First-principles data

With DFT-r2SCAN, we obtain for cubic MnCrNbTi (#216) a perceptual lightness L* of 79, a CIELAB a* of 0.00, a CIE 1976 b* coordinate of 0.00 and a chroma in the CIE L*a*b* colour space of 1.
With DFT-r2SCAN, we obtain for cubic CuCo2V (#225) a perceptual lightness L* of 84, a CIELAB a* of -1, a CIE 1976 b* coordinate of -6 and a chroma in the CIE L*a*b* colour space of 6.
Calculations on orthorhombic Y3As2Se (#71) with DFT-r2SCAN yield a perceptual lightness L* of 59, a CIELAB a* of 0.00, a CIE 1976 b* coordinate of -7 and a chroma in the CIE L*a*b* colour space of 7.
With DFT-r2SCAN, we obtain for orthorhombic Au3PdLa2 (#25) a perceptual lightness L* of 68, a CIELAB a* of 9, a CIE 1976 b* coordinate of -5 and a chroma in the CIE L*a*b* colour space of 10.
With DFT-r2SCAN, we obtain for cubic W4ScY (#216) a perceptual lightness L* of 83, a CIELAB a* of -4, a CIE 1976 b* coordinate of 1 and a chroma in the CIE L*a*b* colour space of 4.
With DFT-r2SCAN, we obtain for tetragonal SnTiY (#129) a perceptual lightness L* of 76, a CIELAB a* of -5, a CIE 1976 b* coordinate of 3 and a chroma in the CIE L*a*b* colour space of 6.